Computed values

Q: What does r2SCAN meta-GGA give for PbBiCu₄FeS₆ (No. 26)?
A: The critical temperature for antiferromagnetic order is 231 K, the mean-field critical temperature is 701 K, the Curie–Weiss θ is -676 K, the bandwidth of the spin-wave dispersion is 83 meV, the maximum spin wave speed c_max is 47 km s⁻¹ and the min. magnon speed is 4.8 km s⁻¹.